Calculations on FeSb2O4 (P42/mbc) with r2SCAN+U yield a unit cell volume (Z = 4) of 447.2 Å³ and a volume per atom of 15.97 Å³.

With HSE06, we obtain for Sb4O7 (P-1) a unit-cell volume (22 atoms) of 332.1 Å³ and a volume per atom of 15.10 Å³.

Calculations on Ga2Nb3HS6 (P-3c1) with r2SCAN yield a unit-cell volume (Z = 2) of 486.5 Å³.

With HSE06, we obtain for Rb2MnBr4 (I4/mmm) (remark: not the ground state) a unit-cell volume (Z = 2) of 496.7 Å³.

Calculations on TiTa2Si2 (P4/mbm) with r2SCAN-L yield a cell volume of 153.9 Å³ and a number of formula units Z of 2.

Calculations on BiGaIr2S6 (P21/m) with r2SCAN yield a unit cell volume (20 atoms) of 403.4 Å³ and a volume per atom of 20.17 Å³.

Calculations on Y4ZnS2 (Cmcm) with r2SCAN yield a conventional cell volume (28 atoms) of 676.8 Å³ and a volume per atom of 24.17 Å³.

With r2SCAN+D4, we obtain for LiOH·2H2O (Pm) a cell volume of 71.10 Å³ and a number of formula units Z of 1.

With PET-OMAD-S (machine-learned potential), we obtain for rock-salt TiC a cell volume V (8 atoms) of 79.14 Å³.

With PBEsol, we obtain for ZrCuGe (I4/mmm) a cell volume V of 191.9 Å³, a number of atoms in the cell of 12 and a volume per atom of 15.99 Å³.

Calculations on Be2GeS4 (I-4) with r2SCAN yield a volume of the unit cell (14 atoms) of 244.9 Å³.

With AM05, we obtain for PrB6 (Pm-3m) a cell volume V of 69.86 Å³ and a number of atoms in the cell of 7.

Calculations on ZrNi4Ge2 (P42/mnm) with r2SCAN yield a volume of the unit cell (Z = 2) of 184.4 Å³.

With PBEsol, we obtain for FeCoPt2 (Fm-3m) (remark: not the ground state) a unit cell volume of 213.3 Å³ and a number of atoms in the cell of 16.

With PET-OMat-S (machine-learned potential), we obtain for LaAgAl4Ge2 (R-3m) a unit cell volume (hexagonal axes, Z = 3) of 510.5 Å³ and a volume per atom of 21.27 Å³.

Calculations on ZnTiN2 (I-42d) with r2SCAN yield a unit cell volume of 191.2 Å³, a number of atoms in the cell of 16 and a volume per atom of 11.95 Å³.

Calculations on CsIn4I5 (R-3m) with WC yield a unit cell volume (hexagonal axes, Z = 3) of 1252 Å³ and a volume per atom of 41.75 Å³.

With PBEsol, we obtain for MnFe2Co3 (P4/mmm) a unit cell volume (Z = 1) of 66.78 Å³.

With rVV10, we obtain for ordered GaSn0.25Ge0.75Se (Cm) a volume of the conventional unit cell of 636.7 Å³, a number of atoms in the cell of 24 and a volume per atom of 26.53 Å³.

With PBEsol, we obtain for CaIrCuZn (R3m) a cell volume (hexagonal axes) of 229.3 Å³ and a number of formula units Z of 3.

Calculations on OsInO4 (P21/c) with MACE-MPA-0 (machine-learned potential) yield a unit cell volume of 146.0 Å³ and a number of formula units Z of 2.

Calculations on ZrCd2 (I41/amd) with r2SCAN yield a unit cell volume (Z = 8) of 512.2 Å³ and a volume per atom of 21.34 Å³.

Calculations on FeCoGa (P63/mmc) with r2SCAN yield a cell volume (Z = 2) of 72.75 Å³.

With rev-vdW-DF2, we obtain for TiNbN2 (P4/mmm) a cell volume V (Z = 1) of 41.09 Å³.